Calculated properties

Mg9Si5 in P63/m, holes; HSE06 with spin–orbit coupling; S (600 K, doping 1e+18 cm⁻³) -28 uV/K; S (600 K, doping 1e+19 cm⁻³) 155 uV/K; S (600 K, doping 1e+20 cm⁻³) 150 uV/K; S (600 K, doping 1e+21 cm⁻³) 81 uV/K
α-quartz germanium dioxide; GLLB-SC; CBM effective mass 0.47 m_e
monoclinic NbCoLaCaO6 in Pc, no. 7; HSE06; calculated bandgap 3.78 eV
rhombohedral VTa2HfC3 in R3m, no. 160; SevenNet-0 (machine-learned potential) (remark: without LO-TO splitting); ω_max(Γ) 670 cm⁻¹
monoclinic Sn2Ag2Te3 in P21/c, no. 14; r2SCAN+rVV10; G 10 GPa; modulus of elasticity in tension 29 GPa
amorphous In45Ga28Ge27 oxide; r2SCAN (remark: a learned potential made the glass); static relative permittivity 11.554
ZrB2(10-11)/cubic GaN(110); r2SCAN+rVV10 (remark: this method failed a lab check: work of separation); work of separation (WoS) 2.87 J/m²
orthorhombic H4Hg2N2BrCl in Pmm2, no. 25, -1.2% biaxial strain in the (001) plane; LAK; calculated direct gap Eg,dir 2.895 eV
orthorhombic Ti2Al5NaO12 in Pbam, no. 55; r2SCAN; C11 331 GPa; C12 121 GPa; C13 103 GPa; C22 217 GPa; C23 101 GPa; C33 421 GPa
monoclinic SnRb2AsH in P21/m, no. 11; r2SCAN+rVV10; effective electron mass in the b direction 0.11 m_e; electron effective mass me* at 12° from c 0.30 m_e; mn* at 12° to the bc-plane normal 1.7 m_e
SrRuIr2Ga4 in R-3m, Au substituting for Ru, 1 in 4; PBEsol; substitutional energy 0.71 eV
Lu3Ga5O12 in Ia-3d; r2SCAN with HSE06 band edges; p-type doping limit above the VBM 0.93 eV; n-type Fermi-level limit below the conduction band edge 0.08 eV
hexagonal AlInO3 in P63/mmc, no. 194; DD-RSH-CAM with spin-orbit coupling; calculated DD-RSH-CAM minimum direct gap minus fundamental gap 0.33 eV
PdAg2Zn9 in P-1; r2SCAN; C24 -3.2 GPa; C25 2.9 GPa; C26 3.6 GPa; C34 5.8 GPa; C35 5.0 GPa; C36 -0.8 GPa
monoclinic Pa2InNa3Te6 in C2/m, no. 12; r2SCAN+rVV10; ΔE_hull 56 meV atom⁻¹; cohesion energy 3.88 eV per atom; density 5.93 g/cc; SOC-corrected formation energy -0.978 eV per atom
monoclinic aluminum niobate in C2/m, no. 12, oxygen interstitial; HSE06 (remark: further charges may be stable); (+1/0) donor level above the valence band 1.09 eV; (+1/0) donor level below the conduction band 3.58 eV; (0/-2) transition level above the valence band 2.52 eV; (0/-2) transition level below the conduction band 2.15 eV